We ran DFT-HSE06 on Nb 3d5/2 core electrons in triclinic Cu1 F1 Nb1 O3 (P-1) and found that its binding energy from the valence band top is 203.10 eV.
When NaH2F3 (Pnma) is calculated with DFT-r2SCAN, the electron density of states mass is 0.62 m_e, the effective density of conduction states at 300 K is 1.2e+19 per cm³, the distance to the next conduction band is 1.32 eV, the hole mass is 11 m_e, the hole density of states mass is 17 m_e and the effective density of valence states at 300 K is 1.7e+21 per cm³.
When tetragonal Rh1 Ta2 V1 (P42/mmc) is calculated with optB88-vdW, the density of states within about 0.4 eV of the Fermi level is 0.916 states/eV per atom.
When tetragonal Bi1 Pd2 Sn1 Sr1 (P4/nmm) is calculated with DFT-r2SCAN, the interband ε2 (0.5 eV) is 47, the interband ε2 (0.75 eV) is 35, the interband ε2 (1 eV) is 23, the interband ε2 (1.25 eV) is 21, the interband ε2 (1.5 eV) is 19 and the interband ε2 (2 eV) is 7.8.
When monoclinic Ag1 Cd3 P1 S6 (Cc) is calculated with DFT-r2SCAN, the energy above hull is 1 meV/atom, the cohesive energy is 3.04 eV/atom and the density is 4.33 g/cm³.
We ran HSE06+D3(BJ) on a neutral vanadium antisite on the platinum site in trigonal Pt2 Se10 Sn2 V1 (P-3m1) (calculated in a cell of 45 atoms) and found that its net spin moment of the cell is 6.348 μB and its largest spin moment on one atom is 1.941 μB.
When tetragonal Fe1 Mn1 (P4/nmm) is calculated with DFT-r2SCAN, the formation energy is 0.08 eV per atom.
When tetragonal Al5 Co4 W1 (P4/mmm) is calculated with DFT (LDA) (remark: doubtful: it includes the strain energy of another functional's geometry), the formation energy is -0.50 eV per atom.